Al4P2SbAs (space group Pm) by DFT-PBEsol => volume of the unit cell 184.9 Å³, number of formula units Z 1
CrB-type yttrium monosilicide by DFT (r2SCAN) => cell volume V 173.8 Å³, number of formula units Z 4, volume per atom 21.73 Å³
CsLaAu2Sb2 (space group P63/mmc) by DFT (r2SCAN) => conventional cell volume 385.7 Å³, number of formula units Z 2
Cs2AgVTe4 (space group Fddd) by r²SCAN+rVV10 => conventional cell volume 2487 Å³, number of formula units Z 8